Computed values

With r2SCAN, we obtain for triclinic bismuth magnesium oxide Bi<sub>4</sub>MgO<sub>8</sub> in P1 (remark: signs depend on the cell's orientation) a Pockels tensor component r<sub>31</sub> of 1.21 pm/V, a Pockels tensor component r<sub>13</sub> of 1.13 pm/V, a Pockels tensor component r<sub>43</sub> of 1.00 pm/V, a Pockels tensor component r<sub>51</sub> of -0.99 pm/V, a Pockels tensor component r<sub>63</sub> of -0.93 pm/V and a Pockels tensor component r<sub>32</sub> of 0.55 pm/V. Calculations on Zn2PN3 in Cmc21 with r2SCAN (remark: signs depend on the cell's orientation) yield a Pockels tensor component r<sub>42</sub> of 0.79 pm/V, a Pockels tensor component r<sub>23</sub> of 0.55 pm/V, a Pockels tensor component r<sub>51</sub> of 0.51 pm/V, a Pockels tensor component r<sub>13</sub> of 0.44 pm/V and a Pockels tensor component r<sub>33</sub> of 0.14 pm/V. With r2SCAN, we obtain for monoclinic magnesium zinc oxide Mg<sub>3</sub>ZnO<sub>4</sub> in Cm (remark: signs depend on the cell's orientation) a Pockels tensor component r<sub>51</sub> of -1.96 pm/V, a Pockels tensor component r<sub>13</sub> of -1.84 pm/V, a Pockels tensor component r<sub>11</sub> of -1.58 pm/V, a Pockels tensor component r<sub>33</sub> of 1.08 pm/V, a Pockels tensor component r<sub>62</sub> of 0.98 pm/V and a Pockels tensor component r<sub>21</sub> of 0.96 pm/V. With r²SCAN and r²SCAN+rVV10, we obtain for rhombohedral yttrium indium selenide YInSe<sub>2</sub> in R3m (remark: signs depend on the cell's orientation) a Pockels tensor component r<sub>22</sub> of -8.70 pm/V, a Pockels tensor component r<sub>33</sub> of 6.52 pm/V, a Pockels tensor component r<sub>51</sub> of -1.61 pm/V and a Pockels tensor component r<sub>13</sub> of 1.37 pm/V.